First-principles data

Calculations on HfSeS (space group No. 156) with r2SCAN + spin-orbit coupling (remark: The undoped crystal's own electrons and holes change the coefficient by 10 μV/K or more up to 10¹⁸ per cm³ at 900 K, and the second set's often at heavier doping and lower temperature too. Those values hang on the gap, and on giving electrons and holes the same relaxation time. r2SCAN usually makes a gap too narrow. HSE06 gives these bands a gap of 1.28 eV) yield a S (undoped, 600 K) of 43 μV/K and a S (undoped, 900 K) of -22 μV/K.

Calculations on BaVN2 (space group No. 64) with r2SCAN + spin-orbit coupling (remark: The undoped crystal's own electrons and holes change the coefficient by 10 μV/K or more up to 10¹⁸ per cm³ at 300 K, up to 10²⁰ at 600 K and up to 10²¹ at 900 K, and the second set's often at heavier doping and lower temperature too. Those values, of which some even have their sign reversed, hang on the gap, and on giving electrons and holes the same relaxation time. r2SCAN usually makes a gap too narrow) yield an intrinsic Seebeck coefficient along the a axis at 300 K of -170 μV/K, an intrinsic Seebeck coefficient along the a axis at 600 K of -251 μV/K, an intrinsic Seebeck coefficient along the a axis at 900 K of -264 μV/K, an intrinsic Seebeck coefficient along the b axis at 300 K of 410 μV/K, an intrinsic Seebeck coefficient along the b axis at 600 K of 228 μV/K and an intrinsic Seebeck coefficient along the b axis at 900 K of 128 μV/K.

Calculations on AgGa2AsSe2 (space group No. 119) with r2SCAN + spin-orbit coupling (remark: The undoped crystal's own electrons and holes change the coefficient by 10 μV/K or more up to 10¹⁹ per cm³ at 600 K and up to 10¹⁹ at 900 K, and the second set's often at heavier doping and lower temperature too. Those values, of which some even have their sign reversed, hang on the gap, and on giving electrons and holes the same relaxation time. r2SCAN usually makes a gap too narrow. HSE06 gives these bands a gap of 0.84 eV) yield an intrinsic Seebeck coefficient along the a axis at 300 K of -461 μV/K, an intrinsic Seebeck coefficient along the a axis at 600 K of -234 μV/K, an intrinsic Seebeck coefficient along the a axis at 900 K of -153 μV/K, a Seebeck coefficient Sc of the undoped material at 300 K of -412 μV/K, a Seebeck coefficient Sc of the undoped material at 600 K of -216 μV/K and a Seebeck coefficient Sc of the undoped material at 900 K of -167 μV/K.

Calculations on SrAg2Te2 (space group No. 164) with HSE06 + spin-orbit coupling yield an intrinsic Seebeck coefficient along the a axis at 900 K of -435 μV/K and a Seebeck coefficient Sc of the undoped material at 900 K of -472 μV/K.